Calculated properties

When Ra2AcBiO6 (#148) is calculated with GGA-PBEsol, the magnetic moment is 0.00 μB per formula unit. We ran r²SCAN on LaRuPtSi2 (P4/nmm) and found that its total spin moment is 0.00 μB/formula unit. When Ba2MnGaTe5 (Cmc21) is calculated with r2SCAN+rVV10, the net magnetic moment per formula unit is 4.00 μB. We ran r²SCAN on Sc2HfN2 (#166) and found that its total magnetic moment per formula unit is 0.00 μB. We ran r2SCAN+U on Li3CrF6 (P-31m) (remark: the magnetic order is undecided) and found that its magnetic moment is 3.0 μB/formula unit. We ran GGA-PBEsol on AlB2-type CrB2 (remark: other calculations of this phase find no net moment) and found that its net moment is 0.64 μB/formula unit. When MnAu2Sn (#225) is calculated with HSE, the net magnetic moment is 4.42 μB per formula unit. When MnHfF6 (#148) is calculated with WC (remark: other calculations of this phase find no net moment), the total magnetic moment is 5.00 μB per formula unit.